Computed values

When Ni5CuSi3 (P63/mcm, hexagonal) is calculated with r²SCAN, the EFG Vzz (Cu) is -1.71 ×10²¹ V/m², the Cu-site field-gradient asymmetry parameter is 0.00, the absolute value of the nuclear quadrupole coupling constant of copper is 9.10 MHz, the highest Cu NQR frequency is 4.55 MHz, the EFG Vzz (Si) is 3.41 ×10²¹ V/m² and the Si-site field-gradient asymmetry parameter is 0.12.

We ran r2SCAN+U on FeOF (P41212, tetragonal) and found that its EFG Vzz (F) is -7.79 ×10²¹ V/m² and its F-site field-gradient asymmetry parameter is 0.21.

When CaGd2O4 (Fd-3m, cubic) is calculated with r²SCAN, the EFG Vzz (Ca) is 0.00 ×10²¹ V/m², the EFG Vzz (Gd) is -10.9 ×10²¹ V/m², the Gd-site field-gradient asymmetry parameter is 0.00, the absolute value of the nuclear quadrupole coupling constant of gadolinium is 333 MHz, the highest Gd NQR frequency is 167 MHz and the EFG Vzz (O) is 0.017 ×10²¹ V/m².

When AgCu3S3 (R-3, rhombohedral) is calculated with r²SCAN, the EFG Vzz (S) is -3.21 ×10²¹ V/m², the S-site field-gradient asymmetry parameter is 0.40, the absolute value of the nuclear quadrupole coupling constant of sulfur is 5.39 MHz and the highest S NQR frequency is 2.77 MHz.

We ran r²SCAN on ordered AuIn0.5Ga0.5O3 (C2/c, monoclinic) and found that its EFG Vzz (In) is 18.0 ×10²¹ V/m², its In-site field-gradient asymmetry parameter is 0.42, its absolute value of the nuclear quadrupole coupling constant of indium is 336 MHz, its highest In NQR frequency is 55.3 MHz, its EFG Vzz (Ga) is 9.05 ×10²¹ V/m² and its Ga-site field-gradient asymmetry parameter is 0.04.

We ran r²SCAN on YRhGe3 (Pmn21) and found that its EFG Vzz (Y) is -5.85 ×10²¹ V/m², its Y-site field-gradient asymmetry parameter is 0.73, its EFG Vzz (Rh) is -3.58 ×10²¹ V/m² and its Rh-site field-gradient asymmetry parameter is 0.65.

We ran r²SCAN on Ba2Pd6SnGe (C2/m) and found that its EFG Vzz (Ge) is -10.7 ×10²¹ V/m², its Ge-site field-gradient asymmetry parameter is 0.21, its absolute value of the nuclear quadrupole coupling constant of germanium is 50.8 MHz and its highest Ge NQR frequency is 8.44 MHz.

We ran r²SCAN on Y2Ni3RhGe4 (P-4m2) and found that its EFG Vzz (Y) is 1.58 ×10²¹ V/m², its Y-site field-gradient asymmetry parameter is 0.53, its EFG Vzz (Rh) is -2.94 ×10²¹ V/m² and its Rh-site field-gradient asymmetry parameter is 0.00.